Calculated properties

* orthorhombic ZrPb3F10 (Cmcm): HSE06 calculated VBM–CBM gap 6.14 eV
* triclinic Cd6PbZn3S2Te8 (P1): r²SCAN E_f -0.55 eV per atom
* triclinic Al4Ba3O9 (P-1), at 300 K: r²SCAN phonon frequency at which cumulative κ_lat reaches 50% of the total 40 cm-1, phonon frequency at which cumulative κ_lat reaches 90% of the total 237 cm-1
* tetragonal InAgGeTe4 (I-4), at 300 K: r²SCAN+rVV10 phonon frequency at which cumulative κ_lat reaches 50% of the total 26 cm-1, phonon frequency at which cumulative κ_lat reaches 90% of the total 47 cm-1
* KLuGeSe3 (P21/m): r²SCAN+rVV10 shifted to the HSE06 gap calculated blueshift of the absorption onset from the bandgap 0.15 eV, E_onset (direct absorption, α = 10/μm) 2.17 eV, 589 nm absorption coefficient due to k-conserving transitions 3.8 per μm, maximum theoretical PV efficiency for a 0.5-micrometer-thick absorber (direct absorption only) 25.8 %
* CuAlBr4 (P-42c), electrons: r²SCAN+SOC maximum power factor divided by relaxation time at 300 K 2.3 ×10¹⁰ W/(m K² s), maximum power factor divided by relaxation time at 600 K 6.4 ×10¹⁰ W/(m K² s), maximum power factor divided by relaxation time at 900 K 11 ×10¹⁰ W/(m K² s)
* Sr3Ta2VO9 (P-3m1): r²SCAN+U shifted to the HSE06 gap index of refraction at 589 nm for light polarized perpendicular to the c-axis 3.49, refractive index for 589 nm light polarised parallel to the c-axis 4.22
* monoclinic In5PAs2Sb2 (C2/m), +2.25% shear strain between [001] and [010]: PET-MAD-S 1.6 (machine-learned potential) lowest q = 0 optical phonon frequency ν_opt (minus sign if imaginary) 23.23 cm-1
* rhombohedral UHgBr3 (R-3): r²SCAN+rVV10 net magnetization 0.60 μB per atom
* rhombohedral TiSe2 (R-3m), ultrathin sheet, 1 layer: LDA (remark: doubtful) work function 5.58 eV
* rhombohedral NpLa3Na4Te8 (R-3m): r²SCAN+rVV10 La-site Vzz 1.57 ×10²¹ V/m², quadrupole asymmetry parameter for lanthanum 0.22, La quadrupolar coupling constant CQ (absolute value) 7.80 MHz, position of the highest-frequency peak in the lanthanum NQR spectrum 1.66 MHz
* AlB2-type TiB2 (P6/mmm), -2.25% uniaxial strain along [11-20]: PBEsol+DMFT calculated VBM–CBM gap 0.00 eV [observed: unstrained TiB2 (P6/mmm): band gap 0 eV (a metal, no gap)]
* tetragonal Zn3Au4Cu (I4/mmm): r²SCAN elastic constant C11 200 GPa, elastic constant C12 79.5 GPa, elastic constant C13 137 GPa, elastic constant C33 158 GPa, elastic constant C44 53.6 GPa, elastic constant C66 0.9 GPa
* monoclinic VCrMnSe4 (Cm): r²SCAN (remark: metallic, and in good metals electrons carry most of the heat) B/G 1.99, longitudinal acoustic velocity 4.60 km/s, transverse sound velocity 2.52 km/s, average sound velocity 2.81 km/s, ΘD 307 K, κ_min 0.72 W/m-K
* HfNb2WO10 (P4), at 10 GPa: PBE0 calculated VBM–CBM gap 3.94 eV
* Rb2KOBr (P4/mmm): r²SCAN+rVV10 average Bader volume per Rb atom 29.1 Å^3, average Bader volume per K atom 23.3 Å^3, average Bader volume per O atom 20.7 Å^3, average Bader volume per Br atom 50.2 Å^3
* germanium(111)/zirconium digermanide interface: r²SCAN with HSE06 band edges n-type SBH 0.48 eV, p-type SBH 0.17 eV
* triclinic C21H17N (P-1): r²SCAN+SOC magnitude of the valence-band spin splitting 0.00 meV, spin-splitting parameter α of the valence band 0.00 eV Å, magnitude of the conduction-band spin splitting 0.00 meV, SOC-induced spin-splitting parameter α (conduction band) 0.00 eV Å
* monoclinic Hg2CuRb3F9 (C2/m): r²SCAN shortest Cu–F distance 1.88 angstrom, shortest Hg–F distance 2.25 angstrom, shortest Rb–F distance 2.89 angstrom
* high-temperature BaGeO3: r²SCAN calculated VBM–CBM gap 4.38 eV
* rhombohedral AlMn3Y2 (R-3m): r²SCAN 4d-projected local density of states at the Fermi level per eV per yttrium atom 0.87, 3d-projected local density of states at the Fermi level per eV per manganese atom 0.55, 3p-projected local density of states at the Fermi level per eV per aluminum atom 0.36
* ZrRh (Cmcm), (021) surface, ending in ZrRh over Zr: r²SCAN average surface stress (fxx + fyy)/2 (positive in tension) 1.0 N/m
* Cs4Mg2SnSi (Amm2): PBEsol lowest q = 0 optical phonon frequency ν_opt (minus sign if imaginary) 33.97 cm-1
* Ta3Rh7 (C2/m): r²SCAN Fermi-level density of states 0.66 per eV per atom
* C16H16N2O (P-1): r²SCAN+rVV10 calculated min. direct gap 2.34 eV
* Zr2IrPd3Si4 (P-4m2), on the lattice of Zr2IrNi3Si4: LDA electronic density of states near the Fermi level (within about 0.2 eV) 0.358 states/eV per atom
* trigonal Ca3P6O6N8 (P-3), electron transport: HSE06+SOC (PF/τ)_max (300 K, abs(S) ≥ 100 μV/K) 3.3 ×10¹⁰ W/(m K² s), (PF/τ)_max (600 K, abs(S) ≥ 100 μV/K) 11 ×10¹⁰ W/(m K² s)
* monoclinic BiAgBaS3 (P2_1/m): r²SCAN0 calculated minimum vertical band gap 2.863 eV
* orthorhombic Au6Y5Ca (Cmmm): r²SCAN optical reflectivity R at 450 nm 28 %, optical reflectivity R at 550 nm 39 %, optical reflectivity R at 633 nm 55 %, optical reflectivity R at 650 nm 59 %
* tetragonal Ru4HoB4 (I4_1/acd): r²SCAN CIELAB lightness L* 80, a* (CIELAB colour) -1, CIELAB yellow-blue coordinate b* 3, C*ab 3
* tetragonal Co3Fe2 (I4/mmm): phonons alone in PBEsol, with the spins held in order, at 300 K resistivity due to electron-phonon scattering at 300 K 2.48 micro-ohm cm, mean free path of conduction electrons at 300 K limited by lattice vibrations alone 60.5 nm
* trigonal CdCaBaCl6 (P-31c): r²SCAN+rVV10 5p-projected electron count per Ba site in the occupied bands 6.0, occupied Ba 5p band centre relative to the VBM -10.37 eV, 4d-projected electron count per Cd site in the occupied bands 10, occupied Cd 4d band centre relative to the VBM -6.09 eV, 3p-projected electron count per Cl site in the occupied bands 5.8, occupied Cl 3p band centre relative to the VBM -0.94 eV